Computed values

formula & space group & theory & Neel temperature [K] & magnetic transition temperature from mean-field theory (MFT) [K] & paramagnetic Curie–Weiss temperature [K] & width of the magnon spectrum [meV] & maximum spin-wave velocity [km/s] & minimum spin-wave velocity [km/s] \\
\hline
MgAuF6 & C2/c, monoclinic & r2SCAN meta-GGA & 3.6 & 5.6 & -3.5 & 3.5 & 2.0 & 0.38 \\